DFT results

TiFeRuSn [F-43m]
functional: r2SCAN meta-GGA
E_above_hull: 83 meV atom⁻¹
atomization energy per atom: 5.06 eV atom⁻¹
volumetric mass density: 9.20 g/cm3
formation energy E_f calculated with spin–orbit coupling (SOC): -0.335 eV atom⁻¹

Nb5Mo3 [P4/mmm, No. 123], under 20 GPa
functional: r2SCAN meta-GGA
cell length a: 3.150 Å
unit cell dimension c: 12.63 Å
volumetric mass density: 9.967 g/cm3
average distance from each atom to its closest neighbor: 2.707 Å
minimum first-shell distance around Nb: 2.700 Å
d_max from Nb to its first coordination shell: 3.214 Å

Be4SiAs2Se3 [I-4m2]
functional: HSE06 with spin-orbit coupling where it matters, over all directions
CBM effective mass: 0.34 mₑ

MgTi3S6 [P-3m1, No. 164]
functional: r2SCAN+SOC
net spin magnetization: 0.12 T